Calculated properties

Q: What does MACE-MPA-0 (machine-learned potential) give for cubic Ag2O in Pn-3m?
A: The unit cell volume is 112.9 Å³ and the number of formula units Z is 2.

Q: What does r2SCAN give for MgGa<sub>7</sub> intermetallic in Fm-3m, No. 225?
A: The volume of the conventional unit cell (32 atoms) is 572.5 Å³ and the volume per atom is 17.89 Å³.

Task: estimate the r2SCAN result for Li<sub>5</sub>SbSe<sub>4</sub> in Immm, No. 71.
Answer: conventional cell volume (Z = 2) 425.6 Å³

Task: estimate the r2SCAN result for GeTe in Pm-3m.
Answer: unit cell volume 49.17 Å³ and number of formula units Z 1

Q: What does LDA give for β-MgCl2 in P-3m1?
A: The unit cell volume (Z = 1) is 62.47 Å³.

Q: What does PET-OMat-S (machine-learned potential) give for Al<sub>2</sub>CoO<sub>8</sub>S in Cmmm, No. 65?
A: The unit cell volume (Z = 2) is 208.8 Å³.

Q: What does PBE give for As2SbTe2S in P-3m1?
A: The unit cell volume (Z = 1) is 151.6 Å³ and the volume per atom is 25.27 Å³.

Task: estimate the PBE result for MgCoO3 in R-3.
Answer: unit cell volume (hexagonal axes) 288.9 Å³ and number of formula units Z 6

Q: What does EAM (force field) give for Pt<sub>2</sub>Ag<sub>7</sub> intermetallic in P-62m, No. 189?
A: The unit-cell volume (Z = 1) is 148.2 Å³.

Task: estimate the r2SCAN result for Hf3ZrN4 in Pm-3m.
Answer: unit cell volume (8 atoms) 93.44 Å³

Q: What does BLYP give for Cr<sub>2</sub>NbVO<sub>8</sub> (chromium niobium vanadium oxide) in Pmmm, No. 47?
A: The cell volume V (Z = 1) is 130.4 Å³ and the volume per atom is 10.87 Å³.

Q: What does HSE06+D3 give for AlF<sub>6</sub>NOZn in Ima2, No. 46?
A: The cell volume (40 atoms) is 504.8 Å³ and the volume per atom is 12.62 Å³.

Q: What does r2SCAN+U+rVV10 give for Cu(NH<sub>3</sub>)<sub>2</sub>CO<sub>3</sub> in P2<sub>1</sub>/c, No. 14?
A: The volume of the unit cell (52 atoms) is 421.2 Å³.

Task: estimate the r2SCAN result for V<sub>5</sub>NiRu<sub>6</sub> intermetallic in Immm, No. 71.
Answer: cell volume V 315.8 Å³ and number of formula units Z 2

Q: What does r2SCAN+U give for alpha-tungstia in P4/ncc, No. 130?
A: The cell volume is 216.5 Å³ and the number of formula units Z is 4.

Task: estimate the r2SCAN+U result for CsFeO2 in Cc.
Answer: cell volume V 593.0 Å³, number of formula units Z 8 and volume per atom 18.53 Å³

Q: What does r2SCAN+D3(BJ)-ATM give for KZnLaH<sub>6</sub> (potassium zinc lanthanum hydride) in P3m1, No. 156?
A: The volume of the conventional unit cell (9 atoms) is 99.24 Å³.

Q: What does HSE06 give for Si3C2N6 in R-3c?
A: The unit cell volume (hexagonal axes) is 582.8 Å³ and the number of atoms in the cell is 66.

Task: estimate the PET-OMat-S (machine-learned potential) result for TiTaCoAl5 in P4/mmm (remark: not the ground state).
Answer: conventional cell volume 123.3 Å³ and number of atoms in the cell 8

Task: estimate the PBEsol result for FeSbSe in P2<sub>1</sub>/c, No. 14.
Answer: cell volume (12 atoms) 209.7 Å³

Task: estimate the r2SCAN+D4 result for ordered Cd<sub>0.2</sub>Hg<sub>0.8</sub>S<sub>0.2</sub>Se<sub>0.8</sub> in Imm2, No. 44.
Answer: volume of the conventional unit cell (20 atoms) 567.2 Å³

Task: estimate the r2SCAN result for MgGeN2 in I-42d.
Answer: cell volume V (Z = 4) 187.5 Å³

Task: estimate the r2SCAN result for NbWIrO<sub>9</sub> (niobium tungsten iridium oxide) in P3m1, No. 156.
Answer: volume of the conventional unit cell (Z = 1) 166.0 Å³

Q: What does r2SCAN give for Ca<sub>3</sub>MgSe<sub>4</sub> (calcium magnesium selenide) in Imm2, No. 44?
A: The unit cell volume is 480.3 Å³ and the number of formula units Z is 2.